DFT results

NbO2 in P21/c
functional: PBEsol+U
highest infrared-active longitudinal optical mode frequency: 725 cm^-1

Ni1 O10 P2 V2 in P2_1/c, no. 14
functional: r²SCAN+U and HSE06
highest infrared-active longitudinal optical mode frequency: 1239 cm^-1

Al1 F1 O3 Sr2 in P4/nmm, no. 129
functional: r2SCAN
highest infrared-active longitudinal optical mode frequency: 743 cm^-1

Zr2Pt2GaBi in I-42d
functional: r2SCAN
highest infrared-active longitudinal optical mode frequency: 232 cm^-1

cadmium(II) telluride in P6_422, no. 181
functional: r²SCAN and r²SCAN+rVV10
highest infrared-active longitudinal optical mode frequency: 168 cm^-1
measured: CdTe (F-43m): zone-centre LO phonon 169.1 cm⁻¹

O3 Ti1 Tl2 in Pnma, no. 62
functional: r2SCAN
highest infrared-active longitudinal optical mode frequency: 771 cm^-1

beta-tin difluoride in P2_12_12_1, no. 19
functional: r2SCAN
highest infrared-active longitudinal optical mode frequency: 511 cm^-1

O8 Pb2 Te1 U1 in P2_1/c, no. 14
functional: r2SCAN
highest infrared-active longitudinal optical mode frequency: 825 cm^-1

PbNiF6 in R-3
functional: r²SCAN+U and HSE06
highest infrared-active longitudinal optical mode frequency: 570 cm^-1

zirconium(IV) molybdate in P-31c, no. 163
functional: r²SCAN and r²SCAN+rVV10
remark: has imaginary modes
highest infrared-active longitudinal optical mode frequency: 1021 cm^-1

monoclinic Sr2MnMoO6
functional: r²SCAN+U and HSE06
highest infrared-active longitudinal optical mode frequency: 740 cm^-1

Cs2SnF6 in P-3m1
functional: r2SCAN
highest infrared-active longitudinal optical mode frequency: 577 cm^-1